DFT results

Compound, Symmetry, Method, Result
PdNiSi2, P21, LDA, unit cell volume 99.08 Å³; number of atoms in the cell 8
hexagonal BaMgOS, "P63mc, #186", HSE06, unit cell volume (Z = 2) 180.2 Å³
rhombohedral CuPtAl12, "R-3, #148", r²SCAN, "unit cell volume (hexagonal axes, Z = 3) 641.1 Å³"
monoclinic La8RuPd2, "C2/m, #12", r²SCAN, unit cell volume 717.0 Å³; number of atoms in the cell 22
tetragonal Sc2PdSi2, "P4/mbm, #127", r²SCAN, unit cell volume (Z = 2) 169.1 Å³
Ca8Ni15SiO24(O2)7(OH), Pm, r2SCAN+U, unit cell volume 833.3 Å³; number of formula units Z 1
GaBSb2, R3m, LDA, "unit cell volume (hexagonal axes, Z = 3) 269.1 Å³; volume per atom 22.43 Å³"
tetragonal LaIrSi3, "I4mm, #107", PBE, unit cell volume 182.8 Å³; number of formula units Z 2